* Ti2RhSn in P4/mmm, no. 123: r2SCAN meta-GGA density of states at the Fermi energy including spin-orbit interaction 0.59 per eV per atom
* HfZr2N3 in P-3m1: r2SCAN meta-GGA G-modulus 161 GPa, tensile modulus 403 GPa